Computed values

Within HSE06, Cl in an interstitial position in ferroelectric LiTaO3 is found to have a (+/-) charge transition level above the VBM of 2.62 eV and a (+/-) charge transition level below the CBM of 2.78 eV.
Within RPA@PBEsol, antiperovskite Co4N (remark: doubtful: it includes the strain energy of another functional's geometry) is found to have a formation enthalpy of 0.10 eV per atom.
BaMgMnS3 (barium magnesium manganese sulfide) (Cmcm, no. 63) was studied in r2SCAN, where its highest phonon frequency ω_max equals 369 1/cm, its maximum longitudinal phonon frequency at the Gamma point equals 369 1/cm, its centroid of the phonon DOS equals 184 1/cm, its θ_D (from mean phonon frequency) equals 353 K, its maximum phonon gap equals 0 1/cm and its ZPVE equals 34.2 meV/atom.
Within r2SCAN, Ti4CSb2P (P-3m1, no. 164) is found to have a d_NN(Ti–C) of 2.23 Å, a d_NN(Ti–P) of 2.40 Å and a d_NN(Ti–Sb) of 2.81 Å.
intermetallic Ni7Ir3 (C2/m, no. 12) was studied in r2SCAN, where its density equals 13.83 g/cm3, its energy relative to competing phases equals 50 meV/atom, its energy of cohesion equals 5.36 eV per atom and its electronic DOS g(E_F) equals 1.22 per eV per atom.
Ba3SrBe2O6 (barium strontium beryllium oxide) (P-3m1, no. 164) was studied in r2SCAN, where its ab-plane hole mass equals 1.2 m_e and its hole effective mass along c equals 21 m_e.
Within r2SCAN, Sr2Mg4InSn3 (P-4m2) is found to have an electronic density of states N(E_F) with SO coupling of 0.21 per eV per atom.
Within r2SCAN, Pr2O2Te (I4/mmm, no. 139) (T = 300 K) is found to have a lattice thermal conductivity of 7.4 W m⁻¹ K⁻¹, a lattice thermal conductivity without isotope scattering of 7.5 W m⁻¹ K⁻¹, a κ_ph with boundary scattering for 100 nm grains of 5.5 W m⁻¹ K⁻¹, a phononic thermal diffusivity of 4.5 mm²/s, a C_V of 1.65 MJ/(m³ K) and a heat-capacity-weighted relative anharmonic linewidth (% of phonon frequency) of 1.3.
Within HSE06, Na2TlSb (Fm-3m) is found to have a computed band gap of 0.79 eV.
Within PBEsol, Sc2Ge2Se7 (C2/m) is found to have a lowest ω_opt(Γ) (< 0 if imaginary) of -127.5 1/cm.
BaSrCu2S2F2 (P4mm, no. 99) was studied in HSE06, where its computed min. direct gap equals 2.90 eV and its computed SOC-corrected band gap equals 2.89 eV.
2H-AuAlO2 (P63/mmc, no. 194) was studied in HSE06+BSE, where its BSE refractive index at 589 nm equals 3.325.